Computed values

Q: What does r2SCAN+SOC give for electron transport in monoclinic Na₃AlH₂P₂O₉ (C2/m)?
A: The Seebeck coefficient at 600 K and a carrier concentration of 1e+18 cm⁻³ is -501 μV K⁻¹, the Seebeck coefficient at 600 K and a carrier concentration of 1e+19 cm⁻³ is -305 μV K⁻¹ and the Seebeck coefficient at 600 K and a carrier concentration of 1e+20 cm⁻³ is -129 μV K⁻¹.

Q: What does HSE06+SOC give for holes in Li5TaO5 (C2/c)?
A: The Seebeck coefficient at 600 K and a carrier concentration of 1e+18 cm⁻³ is 828 μV K⁻¹, the Seebeck coefficient at 600 K and a carrier concentration of 1e+19 cm⁻³ is 629 μV K⁻¹, the Seebeck coefficient at 600 K and a carrier concentration of 1e+20 cm⁻³ is 431 μV K⁻¹ and the Seebeck coefficient at 600 K and a carrier concentration of 1e+21 cm⁻³ is 233 μV K⁻¹.

Q: What does r2SCAN+SOC give for p-type conduction in monoclinic RbLiMoO₄ (rubidium lithium molybdate) (Cc) (remark: The holes are so heavy that they may hop rather than move in bands, which the calculation assumes)?
A: The Seebeck coefficient at 600 K and a carrier concentration of 1e+18 cm⁻³ is 831 μV K⁻¹, the Seebeck coefficient at 600 K and a carrier concentration of 1e+19 cm⁻³ is 633 μV K⁻¹, the Seebeck coefficient at 600 K and a carrier concentration of 1e+20 cm⁻³ is 435 μV K⁻¹ and the Seebeck coefficient at 600 K and a carrier concentration of 1e+21 cm⁻³ is 238 μV K⁻¹.

Task: estimate the r2SCAN+SOC result for holes in HgC4N3H5Cl2 (P21/m).
Answer: Seebeck coefficient at 600 K and a carrier concentration of 1e+18 cm⁻³ 747 μV K⁻¹, Seebeck coefficient at 600 K and a carrier concentration of 1e+19 cm⁻³ 549 μV K⁻¹, Seebeck coefficient at 600 K and a carrier concentration of 1e+20 cm⁻³ 354 μV K⁻¹ and Seebeck coefficient at 600 K and a carrier concentration of 1e+21 cm⁻³ 176 μV K⁻¹

Q: What does r2SCAN+SOC give for holes in CaTi2O5 (C2) (remark: The holes are so heavy that they may hop rather than move in bands, which the calculation assumes)?
A: The Seebeck coefficient at 600 K and a carrier concentration of 1e+18 cm⁻³ is 744 μV K⁻¹, the Seebeck coefficient at 600 K and a carrier concentration of 1e+19 cm⁻³ is 546 μV K⁻¹, the Seebeck coefficient at 600 K and a carrier concentration of 1e+20 cm⁻³ is 347 μV K⁻¹ and the Seebeck coefficient at 600 K and a carrier concentration of 1e+21 cm⁻³ is 140 μV K⁻¹.

Q: What does r2SCAN+SOC give for p-type conduction in wurtz-stannite SnCdAg₂S₄ (remark: The undoped crystal's own electrons and holes change the coefficient by 10 μV/K or more up to 10¹⁹ per cm³ at 900 K, and the second set's often at heavier doping and lower temperature too. Those values hang on the gap, and on giving electrons and holes the same relaxation time. r2SCAN usually makes a gap too narrow. HSE06 gives these bands a gap of 1.41 eV)?
A: The Seebeck coefficient at 600 K and a carrier concentration of 1e+18 cm⁻³ is 621 μV K⁻¹, the Seebeck coefficient at 600 K and a carrier concentration of 1e+19 cm⁻³ is 427 μV K⁻¹, the Seebeck coefficient at 600 K and a carrier concentration of 1e+20 cm⁻³ is 241 μV K⁻¹ and the Seebeck coefficient at 600 K and a carrier concentration of 1e+21 cm⁻³ is 116 μV K⁻¹.

Task: estimate the HSE06+SOC result for electron transport in orthorhombic yttrium aluminum sulfide (YAlS₃) (Pnma).
Answer: Seebeck coefficient at 600 K and a carrier concentration of 1e+18 cm⁻³ -707 μV K⁻¹, Seebeck coefficient at 600 K and a carrier concentration of 1e+19 cm⁻³ -508 μV K⁻¹, Seebeck coefficient at 600 K and a carrier concentration of 1e+20 cm⁻³ -313 μV K⁻¹ and Seebeck coefficient at 600 K and a carrier concentration of 1e+21 cm⁻³ -134 μV K⁻¹

Q: What does HSE06+SOC give for holes in Rb2Bi2(SeO3)3F2 (Cm)?
A: The Seebeck coefficient at 600 K and a carrier concentration of 1e+18 cm⁻³ is 711 μV K⁻¹, the Seebeck coefficient at 600 K and a carrier concentration of 1e+19 cm⁻³ is 513 μV K⁻¹, the Seebeck coefficient at 600 K and a carrier concentration of 1e+20 cm⁻³ is 314 μV K⁻¹ and the Seebeck coefficient at 600 K and a carrier concentration of 1e+21 cm⁻³ is 116 μV K⁻¹.

Q: What does r2SCAN+SOC give for p-type conduction in orthorhombic Se (selenium) (C222₁)?
A: The Seebeck coefficient at 600 K and a carrier concentration of 1e+18 cm⁻³ is 710 μV K⁻¹, the Seebeck coefficient at 600 K and a carrier concentration of 1e+19 cm⁻³ is 513 μV K⁻¹, the Seebeck coefficient at 600 K and a carrier concentration of 1e+20 cm⁻³ is 323 μV K⁻¹ and the Seebeck coefficient at 600 K and a carrier concentration of 1e+21 cm⁻³ is 160 μV K⁻¹.

Q: What does HSE06+SOC give for electron transport in tetragonal zirconium platinum indium antimonide (Zr₂Pt₂InSb) (I4̄2d)?
A: The Seebeck coefficient at 600 K and a carrier concentration of 1e+18 cm⁻³ is -666 μV K⁻¹, the Seebeck coefficient at 600 K and a carrier concentration of 1e+19 cm⁻³ is -468 μV K⁻¹, the Seebeck coefficient at 600 K and a carrier concentration of 1e+20 cm⁻³ is -271 μV K⁻¹ and the Seebeck coefficient at 600 K and a carrier concentration of 1e+21 cm⁻³ is -94 μV K⁻¹.

Task: estimate the r2SCAN+SOC result for p-type conduction in rock-salt silver(I) fluoride (remark: The undoped crystal's own electrons and holes change the coefficient by 10 μV/K or more up to 10²¹ per cm³ at 300 K, up to 10²¹ at 600 K and up to 10²¹ at 900 K, and the second set's often at heavier doping and lower temperature too. Those values hang on the overlap, and on giving electrons and holes the same relaxation time. r2SCAN can close a real gap. HSE06 gives these bands a gap of 1.31 eV).
Answer: Seebeck coefficient at 600 K and a carrier concentration of 1e+18 cm⁻³ 22 μV K⁻¹, Seebeck coefficient at 600 K and a carrier concentration of 1e+19 cm⁻³ 25 μV K⁻¹, Seebeck coefficient at 600 K and a carrier concentration of 1e+20 cm⁻³ 59 μV K⁻¹ and Seebeck coefficient at 600 K and a carrier concentration of 1e+21 cm⁻³ 197 μV K⁻¹

Task: estimate the HSE06+SOC result for p-type conduction in orthorhombic La₂CN₃Cl (Cmmm).
Answer: Seebeck coefficient at 600 K and a carrier concentration of 1e+18 cm⁻³ 651 μV K⁻¹, Seebeck coefficient at 600 K and a carrier concentration of 1e+19 cm⁻³ 453 μV K⁻¹, Seebeck coefficient at 600 K and a carrier concentration of 1e+20 cm⁻³ 258 μV K⁻¹ and Seebeck coefficient at 600 K and a carrier concentration of 1e+21 cm⁻³ 74 μV K⁻¹

Task: estimate the r2SCAN+SOC result for p-type conduction in rhombohedral ordered ZnTe₀.₂₅Se₀.₇₅ (R3m) (remark: The undoped crystal's own electrons and holes change the coefficient by 10 μV/K or more up to 10¹⁸ per cm³ at 900 K, and the second set's often at heavier doping and lower temperature too. Those values hang on the gap, and on giving electrons and holes the same relaxation time. r2SCAN usually makes a gap too narrow. HSE06 gives these bands a gap of 1.24 eV).
Answer: Seebeck coefficient at 600 K and a carrier concentration of 1e+18 cm⁻³ 477 μV K⁻¹, Seebeck coefficient at 600 K and a carrier concentration of 1e+19 cm⁻³ 280 μV K⁻¹ and Seebeck coefficient at 600 K and a carrier concentration of 1e+20 cm⁻³ 95 μV K⁻¹

Task: estimate the r2SCAN+SOC result for electron transport in tetragonal SrAu₂F₁₂ (strontium hexafluoroaurate) (P4̄m2).
Answer: Seebeck coefficient at 600 K and a carrier concentration of 1e+18 cm⁻³ -719 μV K⁻¹, Seebeck coefficient at 600 K and a carrier concentration of 1e+19 cm⁻³ -521 μV K⁻¹, Seebeck coefficient at 600 K and a carrier concentration of 1e+20 cm⁻³ -326 μV K⁻¹ and Seebeck coefficient at 600 K and a carrier concentration of 1e+21 cm⁻³ -148 μV K⁻¹

Task: estimate the r2SCAN+SOC result for electron transport in monoclinic ordered GeSe₁.₅S₀.₅ (Cm).
Answer: Seebeck coefficient at 600 K and a carrier concentration of 1e+18 cm⁻³ -503 μV K⁻¹, Seebeck coefficient at 600 K and a carrier concentration of 1e+19 cm⁻³ -307 μV K⁻¹, Seebeck coefficient at 600 K and a carrier concentration of 1e+20 cm⁻³ -132 μV K⁻¹ and Seebeck coefficient at 600 K and a carrier concentration of 1e+21 cm⁻³ -55 μV K⁻¹

Q: What does HSE06+SOC give for p-type conduction in cubic barium disilicide?
A: The Seebeck coefficient at 600 K and a carrier concentration of 1e+18 cm⁻³ is 240 μV K⁻¹, the Seebeck coefficient at 600 K and a carrier concentration of 1e+19 cm⁻³ is 320 μV K⁻¹, the Seebeck coefficient at 600 K and a carrier concentration of 1e+20 cm⁻³ is 182 μV K⁻¹ and the Seebeck coefficient at 600 K and a carrier concentration of 1e+21 cm⁻³ is 40 μV K⁻¹.

Task: estimate the HSE06+SOC result for electron transport in tetragonal K₃SiF₇ (P4/mbm).
Answer: Seebeck coefficient at 600 K and a carrier concentration of 1e+18 cm⁻³ -505 μV K⁻¹, Seebeck coefficient at 600 K and a carrier concentration of 1e+19 cm⁻³ -309 μV K⁻¹ and Seebeck coefficient at 600 K and a carrier concentration of 1e+20 cm⁻³ -132 μV K⁻¹

Task: estimate the HSE06+SOC result for electrons in Cu2Ga2TeS3 (C2).
Answer: Seebeck coefficient at 600 K and a carrier concentration of 1e+18 cm⁻³ -366 μV K⁻¹, Seebeck coefficient at 600 K and a carrier concentration of 1e+19 cm⁻³ -182 μV K⁻¹ and Seebeck coefficient at 600 K and a carrier concentration of 1e+20 cm⁻³ -61 μV K⁻¹

Task: estimate the r2SCAN+SOC result for electron transport in α-PbO2-type stannic oxide (Pbcn).
Answer: Seebeck coefficient at 600 K and a carrier concentration of 1e+18 cm⁻³ -384 μV K⁻¹, Seebeck coefficient at 600 K and a carrier concentration of 1e+19 cm⁻³ -196 μV K⁻¹ and Seebeck coefficient at 600 K and a carrier concentration of 1e+20 cm⁻³ -62 μV K⁻¹

Q: What does HSE06+SOC give for p-type conduction in orthorhombic calcium indium bromide (CaInBr₃) (Cmcm)?
A: The Seebeck coefficient at 600 K and a carrier concentration of 1e+18 cm⁻³ is 646 μV K⁻¹, the Seebeck coefficient at 600 K and a carrier concentration of 1e+19 cm⁻³ is 449 μV K⁻¹, the Seebeck coefficient at 600 K and a carrier concentration of 1e+20 cm⁻³ is 257 μV K⁻¹ and the Seebeck coefficient at 600 K and a carrier concentration of 1e+21 cm⁻³ is 99 μV K⁻¹.

Q: What does HSE06+SOC give for electron transport in cubic AlBa₂SbO₆ (Fm3̄m)?
A: The Seebeck coefficient at 600 K and a carrier concentration of 1e+18 cm⁻³ is -419 μV K⁻¹, the Seebeck coefficient at 600 K and a carrier concentration of 1e+19 cm⁻³ is -227 μV K⁻¹ and the Seebeck coefficient at 600 K and a carrier concentration of 1e+20 cm⁻³ is -78 μV K⁻¹.

Q: What does HSE06+SOC give for p-type conduction in triclinic Au₂BaSiSe₃S (P1)?
A: The Seebeck coefficient at 600 K and a carrier concentration of 1e+18 cm⁻³ is 490 μV K⁻¹, the Seebeck coefficient at 600 K and a carrier concentration of 1e+19 cm⁻³ is 294 μV K⁻¹ and the Seebeck coefficient at 600 K and a carrier concentration of 1e+20 cm⁻³ is 119 μV K⁻¹.

Task: estimate the r2SCAN+SOC result for p-type conduction in orthorhombic La₂Te₂S (Cmc2₁).
Answer: Seebeck coefficient at 600 K and a carrier concentration of 1e+18 cm⁻³ 675 μV K⁻¹, Seebeck coefficient at 600 K and a carrier concentration of 1e+19 cm⁻³ 477 μV K⁻¹, Seebeck coefficient at 600 K and a carrier concentration of 1e+20 cm⁻³ 285 μV K⁻¹ and Seebeck coefficient at 600 K and a carrier concentration of 1e+21 cm⁻³ 120 μV K⁻¹

Task: estimate the r2SCAN+SOC result for p-type conduction in cubic intermetallic TbCu₄In (F4̄3m) (remark: The undoped crystal's own electrons and holes change the coefficient by 10 μV/K or more up to 10²⁰ per cm³ at 300 K, up to 10²¹ at 600 K and up to 10²¹ at 900 K, and the second set's often at heavier doping and lower temperature too. Those values hang on the overlap, and on giving electrons and holes the same relaxation time. r2SCAN can close a real gap. In the DFT code and without spin-orbit coupling, HSE06 gives these bands no gap).
Answer: Seebeck coefficient at 600 K and a carrier concentration of 1e+18 cm⁻³ 7 μV K⁻¹, Seebeck coefficient at 600 K and a carrier concentration of 1e+19 cm⁻³ 11 μV K⁻¹, Seebeck coefficient at 600 K and a carrier concentration of 1e+20 cm⁻³ 44 μV K⁻¹ and Seebeck coefficient at 600 K and a carrier concentration of 1e+21 cm⁻³ 112 μV K⁻¹